{"compound": "VFeSb", "space_group": "F-43m", "method": "r2SCAN", "heat capacity Cv at 50 K [J/(mol K)]": 15.0, "heat capacity Cv at 100 K [J/(mol K)]": 40.8, "heat capacity Cv at 200 K [J/(mol K)]": 63.0, "heat capacity Cv at 298 K [J/(mol K)]": 69.0, "heat capacity Cv at 600 K [J/(mol K)]": 73.2, "heat capacity Cv at 1000 K [J/(mol K)]": 74.4}
{"compound": "IrSiTe", "space_group": "P21/c", "method": "r2SCAN", "vibrational contribution to the entropy at 50 K [J/(mol K)]": 6.3, "vibrational contribution to the entropy at 100 K [J/(mol K)]": 25.2, "vibrational contribution to the entropy at 200 K [J/(mol K)]": 60.0, "vibrational contribution to the entropy at 298 K [J/(mol K)]": 85.8, "vibrational contribution to the entropy at 600 K [J/(mol K)]": 135.0, "vibrational contribution to the entropy at 1000 K [J/(mol K)]": 172.5}
{"compound": "Cu6Ga2N", "space_group": "Fm-3m", "method": "PBEsol", "lowest zone-centre optic mode frequency (negative when imaginary) [cm⁻¹]": 78.59, "mean coefficient of linear thermal expansion at T = 300 K [ppm/K]": 16.38, "Gruneisen gamma at 300 K": 2.155, "heat capacity at constant pressure (300 K) [J/(mol K)]": 218.88, "standard entropy at 298.15 K [J/(mol K)]": 338.49}
{"compound": "W4Mo4CoNi", "space_group": "P1", "method": "PBEsol+DMFT", "electronic specific-heat coefficient γ [mJ/(mol K²)]": 49.62}
{"compound": "Ir2Al9", "space_group": "P21/c", "method": "r2SCAN", "energy above the ground-state hull [meV atom⁻¹]": 0.0, "cohesive energy [eV per atom]": 4.78, "DOS at the Fermi level [per eV per atom]": 0.20, "γ_band [mJ/(mol K²)]": 5.3, "mass per unit volume [g/cm3]": 5.87, "ΔHf (incl. SOC) [eV per atom]": -0.542}
{"compound": "NbPO5", "space_group": "C2221", "method": "r²SCAN, harmonic, at constant volume", "constant-volume heat capacity at 298 K (r2SCAN, harmonic approximation) [J/(mol K)]": 111.3}
{"compound": "BaBe2Si2O7", "space_group": "Pnma", "method": "r2SCAN", "heat capacity Cv at 50 K [J/(mol K)]": 26, "heat capacity Cv at 100 K [J/(mol K)]": 65, "heat capacity Cv at 200 K [J/(mol K)]": 132, "heat capacity Cv at 298 K [J/(mol K)]": 182, "heat capacity Cv at 600 K [J/(mol K)]": 256, "heat capacity Cv at 1000 K [J/(mol K)]": 282}
{"compound": "Ac4N3", "space_group": "R-3m", "method": "r²SCAN+rVV10, harmonic", "r2SCAN ratio of the top to the bottom of the first phonon gap (1 if gapless)": 1.41, "r2SCAN-calculated energy of zero-point motion [meV atom⁻¹]": 31.6, "harmonic vibrational entropy at 298 K from r2SCAN [J/(mol K)]": 253.4}
{"compound": "IrCoAl2", "space_group": "P4/mmm", "method": "PBEsol+DMFT", "electronic specific-heat coefficient γ [mJ/(mol K²)]": 5.460}
{"compound": "BaMgAg", "space_group": "Pnma", "method": "r2SCAN", "energy above the ground-state hull [meV atom⁻¹]": 17, "cohesive energy [eV per atom]": 2.40, "DOS at the Fermi level [per eV per atom]": 0.76, "γ_band [mJ/(mol K²)]": 5.37, "mass per unit volume [g/cm3]": 4.82}
{"compound": "BaLaSn2", "space_group": "Cmcm", "method": "r2SCAN", "energy above the ground-state hull [meV atom⁻¹]": 33, "cohesive energy [eV per atom]": 3.97, "DOS at the Fermi level [per eV per atom]": 0.48, "γ_band [mJ/(mol K²)]": 4.52, "mass per unit volume [g/cm3]": 5.89, "ΔHf (incl. SOC) [eV per atom]": -0.853}
{"compound": "D022 NbAl3", "method": "PBEsol+DMFT", "electronic specific-heat coefficient γ [mJ/(mol K²)]": 1.524}
{"compound": "Ti6MoSb2", "space_group": "P-62m", "method": "PBEsol+DMFT", "electronic specific-heat coefficient γ [mJ/(mol K²)]": 20.304}
{"compound": "Ba3YBi2O9", "space_group": "P-3m1", "method": "r2SCAN", "energy above the ground-state hull [meV atom⁻¹]": 31, "cohesive energy [eV per atom]": 5.11, "DOS at the Fermi level [per eV per atom]": 0.13, "γ_band [mJ/(mol K²)]": 4.7, "mass per unit volume [g/cm3]": 7.25, "ΔHf (incl. SOC) [eV per atom]": -2.354}
{"compound": "Ta2Mo5", "space_group": "I4/mmm", "method": "PBEsol+DMFT", "electronic specific-heat coefficient γ [mJ/(mol K²)]": 9.800}
{"compound": "Mg5AgGa6", "space_group": "Immm", "method": "r2SCAN", "energy above the ground-state hull [meV atom⁻¹]": 67, "cohesive energy [eV per atom]": 2.47, "DOS at the Fermi level [per eV per atom]": 0.32, "γ_band [mJ/(mol K²)]": 9.0, "mass per unit volume [g/cm3]": 4.95}
{"compound": "MnFe3Te4", "space_group": "Cm", "method": "r2SCAN", "vibrational contribution to the entropy at 50 K [J/(mol K)]": 55.2, "vibrational contribution to the entropy at 100 K [J/(mol K)]": 132.8, "vibrational contribution to the entropy at 200 K [J/(mol K)]": 248.0, "vibrational contribution to the entropy at 298 K [J/(mol K)]": 322.4, "vibrational contribution to the entropy at 600 K [J/(mol K)]": 459.2, "vibrational contribution to the entropy at 1000 K [J/(mol K)]": 560.0}
{"compound": "PdNiP", "space_group": "P-62m", "method": "PBEsol+DMFT", "electronic specific-heat coefficient γ [mJ/(mol K²)]": 4.839}
{"compound": "CoNi (11-20) surface", "space_group": "P-6m2", "system": "6.1 Å thick film", "method": "PBEsol+DMFT", "electronic specific-heat coefficient γ [mJ/(mol K²)]": 58.60}
{"compound": "AgCuGa2Te2Se2", "space_group": "C2", "method": "r²SCAN+rVV10, harmonic, at constant volume", "constant-volume heat capacity at 298 K (r2SCAN, harmonic approximation) [J/(mol K)]": 191.2}
{"compound": "Ag9In2Ga", "space_group": "P4/mmm", "method": "r2SCAN", "energy above the ground-state hull [meV atom⁻¹]": 22, "cohesive energy [eV per atom]": 2.81, "DOS at the Fermi level [per eV per atom]": 0.32, "γ_band [mJ/(mol K²)]": 9.0, "mass per unit volume [g/cm3]": 9.83}
{"compound": "LiCa3OsO6", "space_group": "R-3c", "method": "r2SCAN", "vibrational contribution to the entropy at 50 K [J/(mol K)]": 11, "vibrational contribution to the entropy at 100 K [J/(mol K)]": 51, "vibrational contribution to the entropy at 200 K [J/(mol K)]": 146, "vibrational contribution to the entropy at 298 K [J/(mol K)]": 227, "vibrational contribution to the entropy at 600 K [J/(mol K)]": 396, "vibrational contribution to the entropy at 1000 K [J/(mol K)]": 531}
{"compound": "Na2UF6", "space_group": "Immm", "method": "r²SCAN+U", "heat capacity Cv at 50 K [J/(mol K)]": 44.1, "heat capacity Cv at 100 K [J/(mol K)]": 109.8, "heat capacity Cv at 200 K [J/(mol K)]": 175.5, "heat capacity Cv at 298 K [J/(mol K)]": 198.9, "heat capacity Cv at 600 K [J/(mol K)]": 217.8, "heat capacity Cv at 1000 K [J/(mol K)]": 222.3}
{"compound": "BaAg5Cd", "space_group": "I-4m2", "method": "r2SCAN", "energy above the ground-state hull [meV atom⁻¹]": 25, "cohesive energy [eV per atom]": 2.65, "DOS at the Fermi level [per eV per atom]": 0.49, "γ_band [mJ/(mol K²)]": 8.05, "mass per unit volume [g/cm3]": 8.57}
{"compound": "Ca2MgO3", "space_group": "P-3m1", "method": "r2SCAN", "vibrational contribution to the entropy at 50 K [J/(mol K)]": 2.4, "vibrational contribution to the entropy at 100 K [J/(mol K)]": 17.4, "vibrational contribution to the entropy at 200 K [J/(mol K)]": 66.0, "vibrational contribution to the entropy at 298 K [J/(mol K)]": 110.4, "vibrational contribution to the entropy at 600 K [J/(mol K)]": 204.0, "vibrational contribution to the entropy at 1000 K [J/(mol K)]": 277.8}
{"compound": "Hf3Ru2Cu", "space_group": "P4/mmm", "method": "PBEsol+DMFT", "electronic specific-heat coefficient γ [mJ/(mol K²)]": 6.708}
{"compound": "ScCuGe", "space_group": "Pnma", "method": "r2SCAN", "energy above the ground-state hull [meV atom⁻¹]": 14, "cohesive energy [eV per atom]": 4.63, "DOS at the Fermi level [per eV per atom]": 0.20, "γ_band [mJ/(mol K²)]": 1.41, "mass per unit volume [g/cm3]": 6.18}
{"compound": "Mn3Co8Si5", "space_group": "Pm-3m", "method": "r2SCAN", "vibrational contribution to the entropy at 50 K [J/(mol K)]": 8, "vibrational contribution to the entropy at 100 K [J/(mol K)]": 64, "vibrational contribution to the entropy at 200 K [J/(mol K)]": 219, "vibrational contribution to the entropy at 298 K [J/(mol K)]": 349, "vibrational contribution to the entropy at 600 K [J/(mol K)]": 606, "vibrational contribution to the entropy at 1000 K [J/(mol K)]": 806}
{"compound": "litharge (PbO)", "method": "r²SCAN+rVV10", "heat capacity Cv at 50 K [J/(mol K)]": 15.8, "heat capacity Cv at 100 K [J/(mol K)]": 26.2, "heat capacity Cv at 200 K [J/(mol K)]": 38.8, "heat capacity Cv at 298 K [J/(mol K)]": 44.0, "heat capacity Cv at 600 K [J/(mol K)]": 48.2, "heat capacity Cv at 1000 K [J/(mol K)]": 49.2, "observed": "heat capacity = 45.81 J/(mol K) (red, tetragonal, 298 K)"}
{"compound": "BiScS3", "space_group": "P21/m", "method": "r²SCAN+rVV10", "vibrational contribution to the entropy at 50 K [J/(mol K)]": 22.0, "vibrational contribution to the entropy at 100 K [J/(mol K)]": 57.0, "vibrational contribution to the entropy at 200 K [J/(mol K)]": 118.5, "vibrational contribution to the entropy at 298 K [J/(mol K)]": 162.5, "vibrational contribution to the entropy at 600 K [J/(mol K)]": 246.0, "vibrational contribution to the entropy at 1000 K [J/(mol K)]": 309.0}
{"compound": "Hf8C2O", "space_group": "C2/m", "method": "r²SCAN, harmonic", "r2SCAN ratio of the top to the bottom of the first phonon gap (1 if gapless)": 1.91, "r2SCAN-calculated energy of zero-point motion [meV atom⁻¹]": 43.3, "harmonic vibrational entropy at 298 K from r2SCAN [J/(mol K)]": 339}
{"compound": "CaNiGe2", "space_group": "Cmcm", "method": "r2SCAN", "vibrational contribution to the entropy at 50 K [J/(mol K)]": 11.6, "vibrational contribution to the entropy at 100 K [J/(mol K)]": 42.4, "vibrational contribution to the entropy at 200 K [J/(mol K)]": 96.0, "vibrational contribution to the entropy at 298 K [J/(mol K)]": 132.4, "vibrational contribution to the entropy at 600 K [J/(mol K)]": 200.0, "vibrational contribution to the entropy at 1000 K [J/(mol K)]": 250.4}